Simulation summary

thiospinel CuV2S4 | HSE06+D3 | net moment: 0.44 μB per atom
Cs2UI6 (Fm-3m) | r2SCAN+U shifted to the HSE06 gap | refractive index at long wavelengths: 1.92 | electronic permittivity: 3.69 | refractive index at 589 nm: 2.00 | onset of direct absorption at 1 per μm: 2.62 eV | computed onset above band gap: 0.01 eV | onset of direct absorption at 10 per μm: 4.26 eV
Rb3MnF7 (P4/mbm) | r2SCAN+U | electron density of states mass: 19 m_e | effective density of conduction states at 300 K: 2.1e+21 per cm³ | distance to the next conduction band of its spin: 0.00 eV | distance to the conduction bottom of the other spin: 0.60 eV | hole mass: 5.4 m_e | hole density of states mass: 21 m_e
GdFe4B (P6/mmm) | PBEsol+DMFT at 600 K with a fixed double counting | magnetic ions' share of the states at the poorer edge of the gap by DMFT, taken as 0 if there is no gap or a wide band sets it: 0.00 % | mean lasting moment of the Fe atoms by DMFT: 1.33 μB
Sr5Si2P6 (Pbam), at T = 300 K | r2SCAN+rVV10 | lattice thermal conductivity: 3.3 W/(m K) | isotopically pure lattice thermal conductivity: 3.3 W/(m K) | lattice thermal conductivity in 100 nm grains: 2.4 W/(m K) | lattice thermal diffusivity: 2.2 mm²/s | isochoric heat capacity: 1.53 MJ/(m³ K) | heat capacity weighted anharmonic linewidth percent of frequency: 1.5
MgGeAs2(100) [I-42d]/BeSe(100) [F-43m] | r2SCAN+rVV10 with HSE06 band edges | valence offset (film less substrate): 0.48 eV | conduction offset (film less substrate): -1.34 eV
VCo5Ir6 (Immm) | DFT-r2SCAN | electrons per atom (filled shells, V 3d): 3.9 | band centre from the Fermi level (filled shells, V 3d): -2.69 eV | electrons per atom (filled shells, Co 3d): 7.6 | band centre from the Fermi level (filled shells, Co 3d): -2.75 eV | electrons per atom (filled shells, Ir 5d): 8.0 | band centre from the Fermi level (filled shells, Ir 5d): -3.55 eV
Y2C(0001) [R-3m]/MoO3(100) [Pnma] interface | r2SCAN+rVV10 | shortest distance across: 2.22 Å | interface dipole: -2.63 eV